Computed values

BeCdSSe (P3m1) by MACE-MPA-0 (machine-learned potential) => volume of the unit cell (Z = 1) 85.88 Å³
YbHCl (P4/nmm) by HSE => unit-cell volume (6 atoms) 102.3 Å³, volume per atom 17.05 Å³